{"formula": "Pt4CoFe3", "sg": "C2/m, #12", "xc": "PET-OMat-S (machine-learned potential)", "unit cell volume (16 atoms) [Å³]": 208.2}
{"formula": "TiWZrHfTe8", "sg": "C2, #5", "xc": "rev-vdW-DF2", "cell volume V (Z = 2) [Å³]": 658.1}